1. Al$_{3}$BGaP$_{5}$ in R3m: PBEsol unit-cell volume (hexagonal axes) 558.3 Å³, number of atoms in the cell 30
2. intermetallic NiAgAl$_{2}$ in P4/mmm: r2SCAN unit-cell volume 55.64 Å³, number of formula units Z 1
3. indium gallium phosphide InGaP$_{2}$ in P3m1: PBE unit-cell volume 94.44 Å³, number of atoms in the cell 4
4. ScGa3Al2N6 in P3m1: PBE unit-cell volume (Z = 1) 143.2 Å³, volume per atom 11.93 Å³
5. Ti2SnO5 in C2/m: r²SCAN+rVV10 unit-cell volume 418.2 Å³, number of formula units Z 4, volume per atom 13.07 Å³
6. intermetallic YZnGa$_{2}$ in P4/mmm: r2SCAN unit-cell volume (4 atoms) 75.15 Å³
7. potassium plutonium tin sulfide K$_{2}$Pu$_{2}$SnS$_{6}$ in C2/m: r²SCAN+rVV10 unit-cell volume 615.3 Å³, number of atoms in the cell 22
8. strontium ruthenium oxide SrRuO$_{5}$ in P$\bar{1}$: r2SCAN unit-cell volume (70 atoms) 1089 Å³
9. CSi$_{3}$ in P$\bar{3}$m1: LDA unit-cell volume 114.2 Å³, number of formula units Z 2, volume per atom 14.27 Å³
10. Nb2V2O5 in C2/m: r²SCAN+U unit-cell volume (54 atoms) 599.9 Å³
11. cesium manganese selenide Cs$_{2}$MnSe$_{2}$ in Ibam: r²SCAN+rVV10 unit-cell volume (20 atoms) 712.0 Å³
12. Hf2Pt2S6TeSe in P1: rVV10 unit-cell volume 267.9 Å³, number of formula units Z 1, volume per atom 22.32 Å³